Simulation summary

Sr2PdAl7 in P-4m2 | r2SCAN | plasma frequency 4.42 eV | r.m.s. Fermi speed 6.87 ×10⁵ m/s | product of resistivity and mean free path 18.4 ×10⁻¹⁶ Ω m² | minimum plasma energy ħω_p 2.90 eV | maximum plasma energy ħω_p 5.01 eV | resistivity scaling figure of merit ρλ for the best axis 14.7 ×10⁻¹⁶ Ω m²
α-Al2O3 in R-3c, C on Al's site | HSE06 | total magnetization for charge state q = +3 2 μB | total magnetization for charge state q = +2 1 μB | total magnetization for charge state q = +1 0 μB | total magnetization for charge state q = 0 1 μB | total magnetization for charge state q = -1 0 μB
ordered NiPtSn0.5Si0.5 in No. 99 | HSE06 | calculated electronic band gap 0.0 eV
ZrAgGaAl in No. 47 | r2SCAN | zirconium 4d density of states at the Fermi energy per eV per zirconium atom 0.79 | silver 4d density of states at the Fermi energy per eV per silver atom 0.069 | gallium 4s density of states at the Fermi energy per eV per gallium atom 0.010 | gallium 4p density of states at the Fermi energy per eV per gallium atom 0.17 | aluminum 3p density of states at the Fermi energy per eV per aluminum atom 0.18
Ce3Co2Zn2 in No. 12, at 9 gigapascals | SOGGA | DOS within ~0.2 eV of EF 1.407 states/eV per atom
ordered GeS0.5Se1.25Te0.25 in No. 156 | BEEF-vdW | cell volume per atom 25 Å^3/atom
CeZn2 in No. 74 | r2SCAN | E_f -0.4 eV atom⁻¹
As2Te2Se in No. 166 | r2SCAN+D4 | calculated electronic band gap 0.6 eV; vs lab value: As2Te2Se (amorphous): optical gap = 0.83 eV (298 K, photon energy where absorption coefficient is about 8 cm-1, optical transmission)